DFT results

## Na2BeSe2 (Ibam)
HSE06 results
computed bandgap: 3.80 eV

## CrGaO<sub>6</sub>Tl<sub>2</sub> (C2/m)
HSE06 results
computed bandgap: 1.24 eV